K2Ni(CO3)2·4H2O (space group P21/c) was studied in r²SCAN+U+rVV10, where its elastic constant (C44) equals 17.7 GPa, its elastic constant (C55) equals 11.5 GPa, its elastic constant (C66) equals 10.3 GPa, its elastic constant (C15) equals 10.1 GPa, its elastic constant (C25) equals 8.1 GPa and its elastic constant (C35) equals 0.1 GPa.